- tetragonal Ti2FeIr2PdAl2 (P-4m2), +2% biaxial strain in the (001) plane: PBEsol+DMFT Sommerfeld coefficient γ 24.560 mJ/(mol K²)
- CaCuO2 (P4/mmm), +1% biaxial strain in the (100) plane: PBEsol+DMFT Sommerfeld coefficient γ 3.924 mJ/(mol K²)
- L12 TiPt3 (Pm-3m), +1% uniaxial strain along [111]: PBEsol+DMFT Sommerfeld coefficient γ 3.132 mJ/(mol K²)
- trigonal MoRu6Co3 (P3m1), +1% biaxial strain in the (10-10) plane: PBEsol+DMFT Sommerfeld coefficient γ 61.56 mJ/(mol K²)